r2SCANh run on orthorhombic perovskite YScO3 finished: total spin moment = 0.00 μB per formula unit
HSE06 hybrid DFT run on elpasolite Rb2NaCuF6 (remark: other calculations of this phase find no net moment) finished: total magnetic moment = 2.0 μB/formula unit
r2SCAN+U run on Fr3Ni2O4 (P2_1/m) finished: net magnetic moment = 1.00 μB/formula unit
r2SCAN meta-GGA run on Ba2MgO2F2 (I4/mmm) finished: total magnetic moment = 0.00 μB/formula unit
r2SCAN+rVV10 run on InC2 (P2_1/c) finished: total magnetic moment = 0.00 μB per formula unit
r2SCAN meta-GGA run on Pa2AlC2 (I4/mmm) finished: total magnetic moment = 0.00 μB/formula unit
OFR2 run on CoPdNi5 (Imm2) (remark: another spin order may be lower) finished: magnetic moment = 5.48 μB per formula unit
HLE17 run on MnSbO4 (P2/c) (remark: other calculations of this phase find no net moment) finished: M_tot per f.u. = 4.00 μ_B
r2SCAN+rVV10 run on SbSCl (R3m) finished: M_tot per f.u. = 0.00 μ_B
r2SCAN meta-GGA run on BaZnOS (Cmcm) finished: magnetic moment = 0.00 μB/formula unit
optB86b-vdW run on UO (Fm-3m) finished: magnetic moment = 1.9 μB per formula unit
r2SCAN+rVV10 run on Na2GeSe3 (P2_1/c) finished: magnetic moment per formula unit = 0.00 μB
r2SCAN meta-GGA run on TiTaV3Al2C3 (R3m) finished: magnetic moment = 0.00 μB/formula unit
r2SCANh run on SrWON2 (Pna2_1) finished: magnetic moment per formula unit = 0.00 μB
r2SCAN meta-GGA run on CaTh(AsO4)2 (I-4m2) finished: net magnetic moment = 0.00 μB/formula unit
r2SCAN meta-GGA run on Zr7N8 (P-1) finished: net moment = 0.00 μB/formula unit
HSE06 hybrid DFT run on FeCoPt4 (P2_1/m) (remark: another spin order may be lower) finished: total spin moment = 7.09 μB per formula unit
r2SCAN meta-GGA run on V2SiB2 (Cmmm) finished: magnetic moment per formula unit = 0.00 μB
r2SCAN meta-GGA run on HfReN (P4/nmm) finished: magnetic moment = 0.00 μB/formula unit
r2SCAN meta-GGA run on TiZn (P4/mmm) finished: net magnetic moment = 0.00 μB per formula unit
r2SCAN+rVV10 run on ZrF2 (P63/mmc) finished: M_tot per f.u. = 0.00 μ_B
r2SCAN meta-GGA run on Ac2Fe2GeSi3 (Amm2) finished: net moment = 0.00 μB/formula unit
r2SCAN meta-GGA run on SrCa2Ga2 (C2/m) finished: net magnetic moment = 0.2 μB/formula unit
r2SCAN meta-GGA run on CoPdNi4 (P3m1) (remark: another spin order may be lower) finished: net magnetic moment = 5.17 μB per formula unit
HSE06 hybrid DFT run on Li2UTe3 (C2/m) finished: magnetic moment = 2.00 μB per formula unit
HSE06 hybrid DFT run on D03 Fe3Ga (Fm-3m) finished: magnetic moment = 8.84 μB per formula unit
HSE06 hybrid DFT run on Cs2AgYBr6 (Fm-3m) finished: net magnetic moment = 0.00 μB per formula unit
r2SCAN+rVV10 run on Ba2SrMgTe2S3 (P2_1/m) finished: total magnetic moment = 0.00 μB/formula unit
HSE06 hybrid DFT run on KCuZnP4 (F222) finished: magnetic moment per formula unit = 0.00 μB
r2SCAN meta-GGA run on Sr2NiSi2 (P2_1/m) (remark: the magnetic order is undecided) finished: total spin moment per formula unit = 0.00 μB
r2SCAN meta-GGA run on CrFePtCu (P-1) finished: magnetic moment per formula unit = 0.00 μB
r2SCAN meta-GGA run on Ba4Ti3Si3O16 (Cmc2_1) finished: net moment per formula unit = 0.00 μB